r2SCAN+U gives CoF3 in I4/mcm (remark: has imaginary modes; without LO-TO splitting) a highest optical phonon frequency at Γ of 654 cm^-1.
HISS+SOC predicts that L12 TaRh3 in Pm-3m (-2.4% uniaxial strain along [001]) (remark: without LO-TO splitting) has a highest optical phonon frequency at Γ of 267 cm^-1.
r2SCAN predicts that AgC₅N₆H₃ in P2₁/c, #14 ([001] axis strained by +2.4%, remaining dimensions unchanged) (remark: without LO-TO splitting) has a highest optical phonon frequency at Γ of 3191 cm^-1.
PET-MAD-S 1.6 (machine-learned potential) predicts that In₅AlP₄As₂ in P3m1, #156 (remark: without LO-TO splitting) has a highest optical phonon frequency at Γ of 471 cm^-1.
r2SCAN gives La₃Ge₆N₁₁ in P4bm, #100 (remark: without LO-TO splitting) a highest optical phonon frequency at Γ of 994 cm^-1.
PBEsol gives Li₂Nb₂Se₃Te in P3m1, #156 (remark: without LO-TO splitting) a highest optical phonon frequency at Γ of 387 cm^-1.
r2SCAN+rVV10 predicts that In2ZrF6 in P-3m1 (-3.6% biaxial strain in the (0001) plane, other dimensions held) (remark: without LO-TO splitting) has a highest optical phonon frequency at Γ of 574 cm^-1.
SevenNet-0 (machine-learned potential) gives Hg₂Cd₆S₇Se in P3m1, #156 (remark: without LO-TO splitting) a highest optical phonon frequency at Γ of 272 cm^-1.
PET-OMat-S (machine-learned potential) gives Ba₂IrPdIn₄ in Amm2, #38 (remark: without LO-TO splitting) a highest optical phonon frequency at Γ of 139 cm^-1.
PET-OMAD-S+D3(BJ) (machine-learned potential) predicts that Zn₂Cd₃SSe₄ in Imm2, #44 (biaxially strained by -0.75% in the (001) plane) (remark: without LO-TO splitting) has a highest optical phonon frequency at Γ of 301 cm^-1.
MACE-MPA-0 (machine-learned potential) predicts that GaVO4 in P2/c (remark: without LO-TO splitting) has a highest optical phonon frequency at Γ of 759 cm^-1.
PET-OMat-S (machine-learned potential) predicts that ScZn₂ in P6/mmm, #191 (remark: without LO-TO splitting) has a highest optical phonon frequency at Γ of 212 cm^-1.